Na2CaGe6O14 (C2) | DFT (r2SCAN) | volume of the unit cell (Z = 2) 560.7 Å³
Cd2ZnTe3 (Cmc21) | bond-order (force field) | unit cell volume 760.5 Å³ | number of atoms in the cell 24
Sr2Mg2ZnIn3Si4 (Cm) | DFT (r2SCAN) | volume of the unit cell 547.1 Å³ | number of atoms in the cell 24 | volume per atom 22.80 Å³
KLi2P (R-3m) | DFT (PBEsol) | volume of the unit cell (hexagonal axes, 12 atoms) 257.8 Å³
Sr2ScTaO6 (R-3) | DFT (r2SCAN) | unit-cell volume (hexagonal axes) 393.4 Å³ | number of formula units Z 3
CaW2O6 (P-31m) | DFT (r2SCAN) | unit cell volume (Z = 1) 117.4 Å³ | volume per atom 13.04 Å³
Bi4Sb3Te (Pm) | r2SCAN+rVV10 | unit cell volume 260.4 Å³ | number of atoms in the cell 8 | volume per atom 32.55 Å³
Zn2SiO4-II | rigid-ion Morse (force field) | unit cell volume (28 atoms) 317.2 Å³